DFT results

* orthorhombic CsAuHg in Cmcm: DFT (PBE) magnetic moment 0.00 μB/formula unit
* trigonal MnHgSeTe in P3m1: DFT-LDA (remark: not the ground state) net magnetic moment 4.93 μB per formula unit
* tetragonal UAg$_{2}$Si$_{2}$ in I4/mmm: LDA (VWN) (remark: another spin order may be lower) net moment 2.48 μB/formula unit
* orthorhombic vanadium(III) oxybromide (VOBr) in Pmmn: r2SCAN+U total magnetic moment 0.00 μB/formula unit